r²SCAN with HSE06 band edges run on InNbO4 [P2/c], In vacancy, in the growth that favours it most (remark: further charges may be stable) finished: formation energy E_f of the defect with charge +2 for a Fermi level at the top of the valence band = 2.59 eV, formation energy E_f of the defect with charge +1 for a Fermi level at the top of the valence band = 3.99 eV, formation energy E_f of the defect with charge 0 for a Fermi level at the top of the valence band = 5.94 eV, formation energy E_f of the defect with charge -1 for a Fermi level at the top of the valence band = 7.43 eV, formation energy E_f of the defect with charge -2 for a Fermi level at the top of the valence band = 9.07 eV
r2SCAN run on AlZnMgCuS₄ [No. 82] finished: shear modulus = 31 GPa, elastic modulus = 82 GPa
HSE12s run on ZrTi3O2S2 [P3m1] finished: average DOS within approximately ±0.2 eV of the Fermi level = 0.527 states/eV per atom
Stillinger-Weber (force field) run on Hg₂Zn₂SSe₃ [No. 156], +2.4% biaxial strain in the (0001) plane finished: strain energy per atom = 10.11 meV per atom, ⟨σ∥⟩ (tension positive) = 2.712 GPa
r2SCAN run on CdCu₂GeSTe₃ [No. 8] (remark: without LO-TO splitting) finished: highest Γ-point phonon frequency = 310 1/cm
HSE06 run on InBaP [No. 62] finished: computed energy band gap = 0.0 eV
r2SCAN run on Al₃SmPb₂O₈ [No. 224] finished: nearest-neighbour Al–O distance = 1.74 angstrom, nearest-neighbour Sm–O distance = 2.31 angstrom, nearest-neighbour Pb–O distance = 2.33 angstrom
PBEsol run on WZrAg₂O₆ [No. 146] finished: atomic volume = 13 A^3/atom